First-principles data

Task: estimate the r2SCAN+SOC result for electrons in the conduction band of alpha-lithium nitridovanadate.
Answer: maximum PF/τ at 300 K 6.2 ×10¹⁰ W/(m K² s), maximum PF/τ at 600 K 16 ×10¹⁰ W/(m K² s) and maximum PF/τ at 900 K 25 ×10¹⁰ W/(m K² s)